With r²SCAN+rVV10 with HSE06 band edges, we obtain for a Te vacancy defect (VTe) in Cd$_{4}$TeSe$_{2}$S (I$\bar{4}$2m, no. 121) (at the chemical potential limit most favorable to the defect) (remark: further charges may be stable) a defect formation energy of the +2 charge state for E$_{F}$ at the valence band edge of -0.23 eV and a defect formation energy of the 0 charge state for E$_{F}$ at the valence band edge of 1.76 eV. With r²SCAN with HSE06 band edges, we obtain for an In vacancy defect (VIn) in In$_{3}$PO$_{4}$ (P6$_{3}$, no. 173) (at the chemical potential limit most favorable to the defect) a defect formation energy of the 0 charge state for E$_{F}$ at the valence band edge of 0.68 eV and a defect formation energy of the -1 charge state for E$_{F}$ at the valence band edge of 0.70 eV. Calculations on a S vacancy defect (VS) in Bi$_{2}$Sr$_{2}$O$_{2}$S$_{3}$ (C2/m, no. 12) (most favourable growth environment for this defect, position 4i, (x, y, z) = (0.37, 0, 0.29)) with r²SCAN with HSE06 band edges (remark: further charges may be stable) yield a defect formation energy of the +2 charge state for E$_{F}$ at the valence band edge of -0.61 eV, a defect formation energy of the +1 charge state for E$_{F}$ at the valence band edge of 0.60 eV, a defect formation energy of the 0 charge state for E$_{F}$ at the valence band edge of 1.66 eV, a defect formation energy of the -1 charge state for E$_{F}$ at the valence band edge of 3.66 eV and a defect formation energy of the -2 charge state for E$_{F}$ at the valence band edge of 5.13 eV. With r²SCAN+rVV10 with HSE06 band edges, we obtain for Mg vacancy in MgCdSe2 (P3m1) (in the growth that favours it most) a defect formation energy of the +3 charge state for E$_{F}$ at the valence band edge of 1.86 eV, a defect formation energy of the +2 charge state for E$_{F}$ at the valence band edge of 1.46 eV, a defect formation energy of the +1 charge state for E$_{F}$ at the valence band edge of 2.55 eV, a defect formation energy of the 0 charge state for E$_{F}$ at the valence band edge of 2.83 eV, a defect formation energy of the -1 charge state for E$_{F}$ at the valence band edge of 2.92 eV and a defect formation energy of the -2 charge state for E$_{F}$ at the valence band edge of 4.26 eV. With r²SCAN with HSE06 band edges, we obtain for N at the O position (NO) in tungstic oxide (P2$_{1}$/c, no. 14) (4e site, x = 0.04, y = 0.54, z = 0.28, in the growth limit that most favours the defect) a defect formation energy of the +3 charge state for E$_{F}$ at the valence band edge of -1.99 eV, a defect formation energy of the +2 charge state for E$_{F}$ at the valence band edge of -0.25 eV, a defect formation energy of the 0 charge state for E$_{F}$ at the valence band edge of 3.59 eV and a defect formation energy of the -1 charge state for E$_{F}$ at the valence band edge of 5.12 eV. With r²SCAN+rVV10 with HSE06 band edges, we obtain for antisite Tl on the Li sublattice (TlLi) in TlLiS (P4/nmm, no. 129) (at the chemical potential limit most favorable to the defect) a defect formation energy of the +2 charge state for E$_{F}$ at the valence band edge of -0.64 eV, a defect formation energy of the +1 charge state for E$_{F}$ at the valence band edge of 0.64 eV, a defect formation energy of the 0 charge state for E$_{F}$ at the valence band edge of 1.49 eV, a defect formation energy of the -1 charge state for E$_{F}$ at the valence band edge of 3.44 eV and a defect formation energy of the -2 charge state for E$_{F}$ at the valence band edge of 5.24 eV. With r²SCAN+rVV10 with HSE06 band edges, we obtain for F at the S position (FS) in W$_{2}$SeS$_{3}$ (Pm, no. 6) (1b site (-0.0, 0.5, 0.75), under growth conditions most favorable to the defect) a defect formation energy of the +1 charge state for E$_{F}$ at the valence band edge of 1.02 eV, a defect formation energy of the 0 charge state for E$_{F}$ at the valence band edge of 1.82 eV and a defect formation energy of the -1 charge state for E$_{F}$ at the valence band edge of 3.09 eV. With r²SCAN with HSE06 band edges, we obtain for Ce at the Zn position (CeZn) in zinc gallate (Imma, no. 74) (at the chemical potential limit most favorable to the defect) (remark: further charges may be stable) a defect formation energy of the +2 charge state for E$_{F}$ at the valence band edge of -2.19 eV. With r²SCAN+rVV10 with HSE06 band edges, we obtain for Sb at the Sn position (SbSn) in SnZnAg$_{2}$Te$_{4}$ (I$\bar{4}$, no. 82) (at the chemical potential limit most favorable to the defect) a defect formation energy of the +1 charge state for E$_{F}$ at the valence band edge of 0.43 eV, a defect formation energy of the 0 charge state for E$_{F}$ at the valence band edge of 0.77 eV and a defect formation energy of the -1 charge state for E$_{F}$ at the valence band edge of 1.57 eV. Calculations on Si at the Ga position (SiGa) in Ga$_{2}$Ag$_{2}$SeS$_{3}$ (C2, no. 5) (at the chemical potential limit most favorable to the defect) with r²SCAN with HSE06 band edges yield a defect formation energy of the +1 charge state for E$_{F}$ at the valence band edge of -0.58 eV, a defect formation energy of the 0 charge state for E$_{F}$ at the valence band edge of 1.42 eV and a defect formation energy of the -1 charge state for E$_{F}$ at the valence band edge of 3.98 eV. With r²SCAN+rVV10 with HSE06 band edges, we obtain for antisite Se on the Zn sublattice (SeZn) in ZnCdSe$_{2}$ (P$\bar{4}$m2, no. 115) (at the chemical potential limit most favorable to the defect) (remark: further charges may be stable) a defect formation energy of the +2 charge state for E$_{F}$ at the valence band edge of 0.98 eV, a defect formation energy of the +1 charge state for E$_{F}$ at the valence band edge of 1.02 eV, a defect formation energy of the 0 charge state for E$_{F}$ at the valence band edge of 1.48 eV, a defect formation energy of the -1 charge state for E$_{F}$ at the valence band edge of 2.99 eV and a defect formation energy of the -2 charge state for E$_{F}$ at the valence band edge of 4.43 eV. With r²SCAN with HSE06 band edges, we obtain for antisite Mg on the Zn sublattice (MgZn) in ZnMgO$_{2}$ (Pmc2$_{1}$, no. 26) (at the chemical potential limit most favorable to the defect) a defect formation energy of the 0 charge state for E$_{F}$ at the valence band edge of 0.15 eV. Calculations on Sb at the Te position (SbTe) in smirnite (Bi$_{2}$O$_{5}$Te) (at the chemical potential limit most favorable to the defect) with r²SCAN+rVV10 with HSE06 band edges yield a defect formation energy of the +1 charge state for E$_{F}$ at the valence band edge of 0.69 eV and a defect formation energy of the -1 charge state for E$_{F}$ at the valence band edge of 2.75 eV. With r²SCAN with HSE06 band edges, we obtain for a H interstitial ($\mathrm{H_{i}}$) in LiNbO3-type zinc metastannate (R3c, no. 161) (at the chemical potential limit most favorable to the defect) a defect formation energy of the +1 charge state for E$_{F}$ at the valence band edge of -1.94 eV and a defect formation energy of the 0 charge state for E$_{F}$ at the valence band edge of 1.19 eV. Calculations on Dy on In's site in MgInAlTe4 (I-4) (in the growth that favours it most) with r²SCAN+rVV10 with HSE06 band edges yield a defect formation energy of the 0 charge state for E$_{F}$ at the valence band edge of 1.28 eV. With r²SCAN with HSE06 band edges, we obtain for Ni on Mg's site in BaMg3(CO3)4 (R32) (in the growth that favours it most) (remark: further charges may be stable) a defect formation energy of the 0 charge state for E$_{F}$ at the valence band edge of 0.28 eV, a defect formation energy of the -1 charge state for E$_{F}$ at the valence band edge of 5.23 eV, a defect formation energy of the -2 charge state for E$_{F}$ at the valence band edge of 10.93 eV, a defect formation energy of the -3 charge state for E$_{F}$ at the valence band edge of 17.41 eV and a defect formation energy of the -4 charge state for E$_{F}$ at the valence band edge of 23.26 eV. With r²SCAN with HSE06 band edges, we obtain for Al at the Be position (AlBe) in GaBeCuSe$_{3}$ (Cm, no. 8) (at the chemical potential limit most favorable to the defect) (remark: further charges may be stable) a defect formation energy of the +1 charge state for E$_{F}$ at the valence band edge of -0.23 eV and a defect formation energy of the -1 charge state for E$_{F}$ at the valence band edge of 3.44 eV. With r²SCAN with HSE06 band edges, we obtain for P vacancy in CoPSe (Pbca) (in the growth that favours it most) a defect formation energy of the -1 charge state for E$_{F}$ at the valence band edge of 2.87 eV and a defect formation energy of the -2 charge state for E$_{F}$ at the valence band edge of 3.68 eV. With r²SCAN+rVV10 with HSE06 band edges, we obtain for Er on In's site in InGaAs2 (I-42d) (in the growth that favours it most) a defect formation energy of the 0 charge state for E$_{F}$ at the valence band edge of 1.78 eV. Calculations on F at the O position (FO) in LiCl·H$_{2}$O (Cmcm, no. 63) (at the chemical potential limit most favorable to the defect) with r²SCAN with HSE06 band edges yield a defect formation energy of the +1 charge state for E$_{F}$ at the valence band edge of -0.59 eV and a defect formation energy of the -1 charge state for E$_{F}$ at the valence band edge of 5.90 eV. Calculations on Zr vacancy in ZrOTe (P4/nmm) (in the growth that favours it most) with r²SCAN+rVV10 with HSE06 band edges yield a defect formation energy of the -4 charge state for E$_{F}$ at the valence band edge of 5.09 eV. With r²SCAN with HSE06 band edges, we obtain for N on S's site in kesterite Ag2ZnGeS4 (I-4) (in the growth that favours it most) a defect formation energy of the +2 charge state for E$_{F}$ at the valence band edge of 3.52 eV, a defect formation energy of the +1 charge state for E$_{F}$ at the valence band edge of 3.71 eV, a defect formation energy of the 0 charge state for E$_{F}$ at the valence band edge of 3.09 eV and a defect formation energy of the -1 charge state for E$_{F}$ at the valence band edge of 3.85 eV. With r²SCAN with HSE06 band edges, we obtain for a Mg vacancy defect (VMg) in ZnMg$_{3}$O$_{4}$ (Pm$\bar{3}$m, no. 221) (at the chemical potential limit most favorable to the defect) (remark: further charges may be stable) a defect formation energy of the -1 charge state for E$_{F}$ at the valence band edge of 4.21 eV and a defect formation energy of the -2 charge state for E$_{F}$ at the valence band edge of 4.79 eV. With r²SCAN with HSE06 band edges, we obtain for F at the O position (FO) in BaSb$_{2}$B$_{2}$O$_{7}$ (R32, no. 155) (3b site (0, 0, 0.5), under growth conditions most favorable to the defect) (remark: further charges may be stable) a defect formation energy of the +1 charge state for E$_{F}$ at the valence band edge of -1.27 eV.